{"compound": "MgSi0.125Ge0.875P2", "space_group": "I-42d", "system": "random alloy", "method": "HSE06 hybrid DFT", "gaps to the conduction edge at other points (near k = (0.1, 0, 1)) [eV]": 2.23}
{"compound": "BaSn0.7Zr0.3(PO4)2", "space_group": "C2/m", "system": "disordered solid solution", "method": "HSE06 hybrid DFT", "gaps to the conduction edge at other points (near k = (0.28, 0, −0.18)) [eV]": 6.28, "gaps to the conduction edge at other points (zone-boundary point k = (0, 0, 0.5)) [eV]": 6.33}
{"compound": "Ge0.875Zn0.125Se", "space_group": "Pnma", "system": "random alloy", "method": "HSE06 hybrid DFT", "gaps to the conduction edge at other points (near k = (0, 0.31, 0.23)) [eV]": 1.84}